Computed values

Formula	Space group	System	Method	Remark	Result
SnSi3	R3m	-1.6% biaxial strain in the (0001) plane	r2SCAN	-	energy relative to the unstrained cell 6.863 meV/atom; mean in-plane stress, positive in tension -3.013 GPa
Pb2ScSbO6	Imm2	-	r2SCAN	-	volume 14 Å³/atom
ordered PbS$_{0.25}$Se$_{0.5}$Te$_{0.25}$	R3m, #160	-	r2SCANh	-	calculated band gap 1.1 eV
MoVS$_{2}$Se$_{2}$	P-6m2, #187	-	r2SCAN+D3(BJ)	-	lowest optical phonon at the zone centre (negative if imaginary) 31.34 cm⁻¹
VMo$_{5}$Cr$_{4}$	P4/mmm, #123	-	r2SCAN	-	states at the Fermi level 0.48 per eV per atom
Li$_{3}$LaTe$_{3}$	R-3, #148	-	r2SCAN+rVV10	-	mean Bader basin volume (Li) 4.1 Å³; mean Bader basin volume (La) 23.5 Å³; mean Bader basin volume (Te) 56.2 Å³
Ti$_{3}$MoN$_{5}$	C2/m, #12	-	r2SCAN	the magnetic order is undecided	largest atomic moment 0.13 μB; magnetisation 0.02 T; size of the spin polarisation at Fermi level 0.00 %
ZnGe(PO$_{4}$)$_{2}$	C2/m, #12	-	r2SCAN	-	energy above hull 23 meV/atom; cohesive energy 5.02 eV/atom; density 4.23 g/cm³